When the copper zinc oxide Cu₂ZnO₄ (space group R3m) (T = 300 K) is calculated with r2SCAN, the frequency below which heat is carried in 100 nm grains (50%) is 89 cm-1 and the frequency below which heat is carried in 100 nm grains (90%) is 226 cm-1.
We ran r²SCAN with HSE06 band edges on interstitial H in Ga3AlP4 (space group I-42m) and found that its transition level above valence band (+1/-1) is 1.26 eV and its transition level below conduction band (+1/-1) is 1.02 eV.
When the Fe-Pd-Ag-Au compound FePdAgAu (space group P4mm) is calculated with r2SCAN, the unscreened plasma energy of free electrons is 6.11 eV, the least unscreened plasma energy over polarisations is 5.93 eV, the plasmonic quality −ε1/ε2 at 633 nm is 0.44, the sunlight absorbed by an opaque piece is 31 %, the daylight through a 10 nm film is 25 % and the width of hyperbolic range is 0.00 eV.
We ran HSE06 on the chromium zirconium titanium oxide Cr₂Zr₂TiO₁₂ (space group C2/c) and found that its theoretical least direct gap is 3.26 eV.